Calculated properties

r2SCAN run on Sr2Pd4Ge3Sb in P-4m2 (remark: metallic, and in good metals electrons carry most of the heat) finished: bulk over shear modulus = 3.25, longitudinal sound speed = 4.11 km/s, transverse sound speed = 1.92 km/s, mean sound speed = 2.16 km/s, Debye temperature = 235 K, minimum lattice thermal conductivity = 0.59 W/(m K)
r2SCAN run on MnCr2TiSe6 in R3 finished: hole mass (in the ab plane) = 1.1 m_e, hole mass (along c) = 0.64 m_e
r2SCAN run on Y3AsS2 in Immm finished: band centre from the Fermi level (filled shells, S 3p) = -5.44 eV
LDA run on Ca4PbTe5 in I4/mmm, (100) facet, 9.0 Å film finished: surface ionization energy = 4.53 eV
r2SCAN+rVV10 run on NiSbSe4 in P2/m finished: mean Bader charge (Ni) = 0.57 e, mean Bader charge (Sb) = 1.19 e, mean Bader charge (Se) = -0.44 e
r2SCAN run on BaY2Ni4Ga2 in C2/m finished: nearest neighbours (Ni–Ga) = 2.40 Å, nearest neighbours (Y–Ni) = 2.84 Å, nearest neighbours (Ba–Ni) = 2.91 Å
HSE06 run on Ag3InZrTe4 in P-43m finished: calculated least direct gap = 1.93 eV, calculated band gap with spin-orbit coupling = 1.90 eV, calculated least direct gap with spin-orbit coupling = 1.92 eV
r2SCAN+rVV10 run on Ba3Sc2Bi4 in C2/m, at 300 K finished: median free path (heat carriers) = 13 nm, median speed (heat carriers) = 1.2 km/s, median lifetime (heat carriers) = 11 ps
r2SCAN run on K2Li4BiSb in Pmm2, -2.25% uniaxial strain along [001], other dimensions held finished: lowest optical phonon at the zone centre (negative if imaginary) = 65.30 cm⁻¹
r2SCAN+U+rVV10 run on Rb4CrBr6 in P4/mnc finished: magnetic moment = 0.36 μB per atom
r2SCAN run on SrNiIrCu in R3m, 193Ir Mössbauer spectrum finished: isomer shift against Ir metal (Ir) = 1.22 mm/s
HSE06 run on C14H19CrNO2S2 in P-1 finished: calculated band gap = 3.50 eV
r2SCAN+D3 run on rutile MgF2 in P42/mnm finished: elastic constant C33 = 212 GPa, elastic constant C44 = 57.5 GPa, elastic constant C66 = 105 GPa; vs expt.: C33 199 GPa (tetragonal, single crystal, 298 K), C44 55.2 GPa (single crystal, 298 K, ultrasonic pulse), C66 96 GPa (single crystal)
PBEsol run on WCr2PtC in P4/mmm, -0.5% biaxial strain in the (001) plane finished: magnetic moment = 0.00 μB per atom
diffusion Monte Carlo on cohesion (with LDA's fixed nodes) run on C4N4Te in P212121 finished: cohesive energy by diffusion Monte Carlo = 5.19 eV per atom
r2SCAN with HSE06 band edges run on strontium nitride fluoride (Sr2NF) in Fd-3m, interstitial fluorine (remark: further charges may be stable) finished: zero phonon line (electron capture at charge 0) = 1.77 eV, relaxation energy (electron capture at charge 0) = 0.58 eV, mean phonon energy (electron capture at charge 0) = 40 meV, lower bound on the Huang Rhys factor (electron capture at charge 0) = 14.3, classical barrier to nonradiative capture (electron capture at charge 0) = 0.62 eV, emission peak if radiative (electron capture at charge 0) = 1.19 eV